Computed values

With HSE, we obtain for interstitial H in sulvanite Cu3NbTe4 (space group P-43m) a (+1/0) CTL above the VBM of 0.59 eV, a (+1/0) CTL below the CBM of 0.93 eV, a (0/−1) CTL above the VBM of 0.76 eV and a (0/−1) CTL below the CBM of 0.77 eV. Calculations on BiIn2Mg9 (space group P4/mmm) with r²SCAN yield a Fermi-level density of states of 0.38 per eV per atom. With r²SCAN, we obtain for Mg2Ca4Ba (space group Cmmm) a mean atoms-in-molecules (AIM) charge on Ba of 1.14 e and a mean atoms-in-molecules (AIM) charge on Mg of -1.71 e. With r²SCAN, we obtain for Cs2MgFe(CN)6 (space group Fm-3m) an average Bader volume of Cs of 39.5 Å³, an average Bader volume of Mg of 4.8 Å³, an average Bader volume of Fe of 7.8 Å³, an average Bader volume of C of 10.2 Å³ and an average Bader volume of N of 21.0 Å³. With PET-MAD-S 1.6 (machine-learned potential), we obtain for PbCaF6 (space group R-3) a min. optical phonon freq. at Γ (imag. as negative) of 83.39 cm^-1. With r²SCAN, we obtain for BiSbO4 (space group Cmcm) a mean atoms-in-molecules (AIM) charge on Bi of 2.03 e, a mean atoms-in-molecules (AIM) charge on Sb of 3.19 e and a mean atoms-in-molecules (AIM) charge on O of -1.30 e. Calculations on YCaP7O20 (space group C2/c) with r2SCAN + spin-orbit coupling yield a magnitude of the valence-band spin splitting of 0.00 meV, a valence-band linear Rashba/Dresselhaus spin-splitting coefficient of 0.00 eV Å, a conduction-band spin splitting of 0.00 meV and a conduction-band spin-splitting coefficient α of 0.00 eV Å. Calculations on Rb2OsCl6 (space group I4/mmm) with r2SCAN+rVV10 yield an E above hull of 0.0 meV per atom, an atomisation energy per atom of 3.53 eV atom⁻¹, a crystal density of 4.02 g/cm^3 and an energy of formation including the spin-orbit interaction of -1.515 eV atom⁻¹.